Computed values

- orthorhombic perovskite strontium molybdate(IV) [Imma]: HSE12+SOC (remark: doubtful) mean density of states in a window of roughly ±0.2 eV centred on EF 0.329 states/eV per atom
- CrIrNi [P2_1/m]: DFT (LDA) mean density of states in a window of roughly ±0.2 eV centred on EF 0.817 states/eV per atom
- SnSTe [C2/m], +1.6% biaxial strain in the (100) plane, other dimensions held: rVV10 mean density of states in a window of roughly ±0.2 eV centred on EF 0.356 states/eV per atom, ΔE vs. the undeformed cell 4.588 meV/atom, average in-plane normal stress (+ tensile, − compressive) 1.480 GPa
- CoCuGa2 [I-4m2]: hybrid DFT (HSE06) mean density of states in a window of roughly ±0.2 eV centred on EF 0.220 states/eV per atom, ⟨vF⟩ 7.286 10⁵ m/s
- VCo2Zn [P4/mmm], [110], [001] shear strain component = +3%: OFR2 mean density of states in a window of roughly ±0.2 eV centred on EF 1.071 states/eV per atom, ⟨vF⟩ 1.776 10⁵ m/s, ΔE vs. the undeformed cell 2.966 meV/atom, shear component of the stress tensor 2.811 GPa
- Co5Pd4Ni [P3m1]: DFT-PBEsol (remark: doubtful) mean density of states in a window of roughly ±0.2 eV centred on EF 0.994 states/eV per atom, spin polarization around the Fermi energy -67.29 %
- Ta4ZrC4 [I4/m]: DFT (LDA) mean density of states in a window of roughly ±0.2 eV centred on EF 0.433 states/eV per atom
- D019 Ni3In, -0.8% [1-100] uniaxial strain: DFT (LDA) mean density of states in a window of roughly ±0.2 eV centred on EF 1.136 states/eV per atom, spin polarization around the Fermi energy -40.29 %, max. atomic spin moment ms 0.169 μB